Calculated properties

Calculations on B4P2NSb in P3m1 with DFT-PBEsol yield a volume of the conventional unit cell of 93.24 Å³ and a number of atoms in the cell of 8.
With r2SCAN+rVV10, we obtain for the La-Ru-Ga compound LaRuGa2 in Pnma a volume of the conventional unit cell of 314.2 Å³ and a number of atoms in the cell of 16.
With DFT-PBEsol, we obtain for K2CdSiSe4 in I-42m a volume of the conventional unit cell (Z = 2) of 503.3 Å³.
With r2SCAN+rVV10, we obtain for zinc chromate in Cmcm a volume of the conventional unit cell (24 atoms) of 280.8 Å³ and a volume per atom of 11.70 Å³.
Calculations on the Y-Ir-Zn compound Y2Ir2Zn in Immm with DFT-PBEsol yield a volume of the conventional unit cell (10 atoms) of 194.6 Å³.
Calculations on Ge4H6Cl10Si4 in P-1 with r2SCAN+D3(BJ) yield a volume of the conventional unit cell of 548.8 Å³, a number of formula units Z of 1 and a volume per atom of 22.87 Å³.
With DFT-r2SCAN, we obtain for the titanium arsenide Ti2As in P4/nmm a volume of the conventional unit cell of 95.18 Å³ and a number of formula units Z of 2.
With DFT-PBE, we obtain for GaAlAs2 in Cm a volume of the conventional unit cell of 380.6 Å³, a number of formula units Z of 4 and a volume per atom of 23.79 Å³.
With WC, we obtain for the Ba-Ag compound BaAg2 in P6/mmm a volume of the conventional unit cell (Z = 1) of 85.46 Å³.
Calculations on Ga2Tl2S2TeSe in Pm with DFT-r2SCAN (remark: doubtful: it relaxed to a cell whose proportions differ from the given one's by over 8%) yield a volume of the conventional unit cell of 213.6 Å³ and a number of formula units Z of 1.
With DFT-r2SCAN, we obtain for the Co-Pd-Pt compound Co2Pd2Pt in I4/mmm a volume of the conventional unit cell of 135.8 Å³, a number of formula units Z of 2 and a volume per atom of 13.58 Å³.
With DFT-PBEsol, we obtain for the indium aluminum arsenide InAl2As3 in P3m1 a volume of the conventional unit cell (Z = 1) of 147.6 Å³ and a volume per atom of 24.59 Å³.
Calculations on the zinc molybdenum oxide Zn2Mo3O8 in P63mc with SCAN yield a volume of the conventional unit cell of 283.9 Å³ and a number of formula units Z of 2.
Calculations on carbon dioxide in Pbcn with r2SCAN+D3(BJ) (remark: doubtful) yield a volume of the conventional unit cell of 171.2 Å³ and a number of atoms in the cell of 12.
Calculations on the lead strontium oxide PbSr4O5 in C2/m with DFT-r2SCAN yield a volume of the conventional unit cell (Z = 2) of 346.9 Å³.
Calculations on the Nb-Mo compound Nb3Mo in Fm-3m with DFT-r2SCAN yield a volume of the conventional unit cell (16 atoms) of 276.6 Å³.
With r2SCAN+rVV10, we obtain for BeBa2Se2F2 in Ibam a volume of the conventional unit cell (28 atoms) of 616.8 Å³.
With DFT-PBE, we obtain for cubic calcium titanium oxide a volume of the conventional unit cell (5 atoms) of 58.67 Å³.
With DFT-r2SCAN, we obtain for the cesium indium antimonide CsInSb4 in C2 a volume of the conventional unit cell (Z = 2) of 506.6 Å³.
Calculations on the lithium copper uranium sulfide Li2Cu2US4 in C2/m with DFT-r2SCAN yield a volume of the conventional unit cell (18 atoms) of 337.0 Å³.
Calculations on WRh2Cu in Pmmm with optB88-vdW yield a volume of the conventional unit cell (4 atoms) of 55.99 Å³.
With DFT-r2SCAN, we obtain for GePb3C3Sn in Pmm2 a volume of the conventional unit cell (8 atoms) of 165.7 Å³ and a volume per atom of 20.72 Å³.
With DFT-r2SCAN, we obtain for the cobalt aluminum silicide Co4Al3Si in P4/mmm a volume of the conventional unit cell of 88.72 Å³ and a number of formula units Z of 1.
With r2SCAN+rVV10, we obtain for Cs2Sn2O3 in Pnma a volume of the conventional unit cell of 732.8 Å³ and a number of atoms in the cell of 28.
Calculations on IrRu8 in I4/mmm with DFT-PBEsol yield a volume of the conventional unit cell (18 atoms) of 242.0 Å³.
With PBE+D3(BJ), we obtain for PbO-type iron monotelluride a volume of the conventional unit cell of 81.50 Å³ and a number of formula units Z of 2.
Calculations on the aluminum tungsten fluoride AlWF6 in P-1 with r2SCAN+U yield a volume of the conventional unit cell of 197.8 Å³ and a number of atoms in the cell of 16.
With DFT-PBEsol, we obtain for hexagonal cadmium selenide a volume of the conventional unit cell of 113.0 Å³ and a number of atoms in the cell of 4.
With r2SCAN+rVV10, we obtain for CuGeAsTe in Pca21 a volume of the conventional unit cell of 383.2 Å³, a number of formula units Z of 4 and a volume per atom of 23.95 Å³.
Calculations on the lanthanum gallium silicide La2GaSi in Pmc21 with r2SCAN+SOC yield a volume of the conventional unit cell of 214.9 Å³ and a number of formula units Z of 2.
With r2SCAN+rVV10, we obtain for the cadmium telluride CdTe2 in R-3m a volume of the conventional unit cell (hexagonal axes) of 306.4 Å³, a number of formula units Z of 3 and a volume per atom of 34.04 Å³.
With DFT-PBEsol, we obtain for the Pd-Ni compound PdNi7 in P-6m2 a volume of the conventional unit cell (Z = 1) of 88.10 Å³.